monoclinic AgAu<sub>2</sub>KSe<sub>2</sub> (C2/m), temperature: 300, doping: 20; r2SCAN's bands with HSE06's correction to the gap (with spin-orbit coupling); calculated band gap (+) or band overlap (−) with spin–orbit coupling: 1.97 eV